First-principles data

When a neutral V_O center in Sr₆Ni₅O₁₅ (space group #155) (18f (0.02, 0.16, 0.12), under oxygen-rich growth conditions) is calculated with r2SCAN+U, the change of net moment is 0.0 μB.
When a neutral V_O center in CoRh₂O₄ (cobalt rhodium oxide) (space group #227) (O-rich conditions) is calculated with r2SCAN+U, the change of net moment is 0.0 μB.
When a neutral V_Pb center in Pb₄(CO₃)Cl₆·H₂O (space group #11) (in the lead-rich limit, 2e position at fractional coordinates 0.25, 0.25, 0.99) is calculated with r2SCAN+rVV10, the change of net moment is 0.0 μB.
When a neutral v_O center in VMoO₅ (vanadyl molybdate) (space group #85) (O-rich chemical potential, lattice site 2c, frac. coords. [0.25, 0.25, 0.73]) is calculated with r2SCAN+U+rVV10, the change of net moment is 2 μB.
When a neutral O vacancy in Sr2MnO4 (space group I4/mmm) (site 4c at 0 0.5 0, O-rich) is calculated with r2SCAN+U, the change of net moment is 0.0 μB.
We ran DFT (r2SCAN) on a neutral V_Zr center in wurtsalt ZnZrN₂ (Zr-rich conditions) and found that its change of net moment is 0.0 μB.
We ran DFT (r2SCAN) on a neutral v_Sn center in V₃Sn (space group #223) (Sn-rich conditions) (remark: ends as V on Sn's site beside a vacancy of V) and found that its change of net moment is 3.4 μB.
We ran DFT (r2SCAN) on a neutral Cd vacancy in YCdInS4 (space group Imma) (Cd-rich) and found that its change of net moment is 0.0 μB.
We ran DFT (r2SCAN) on a neutral V_Mg center in ordered Mg₀.₅Cd₀.₅S (space group #160) (Mg-rich conditions) and found that its change of net moment is 0.0 μB.
We ran r2SCAN+U on a neutral V_F center in CaFeF₅ (space group #14) (in the fluorine-rich limit, 4e position at fractional coordinates 0.39, 0.6, 0.81) and found that its change of net moment is 1 μB.
When a neutral V_Ge center in calcium scandium germanate garnet (Ge-rich conditions) is calculated with DFT (r2SCAN), the change of net moment is 0.0 μB.
We ran r2SCAN+U on a neutral O vacancy in NiP4O11 (space group P21/c) (site 4e at 0.25 0.07 0.13, O-rich) and found that its change of net moment is 0.0 μB.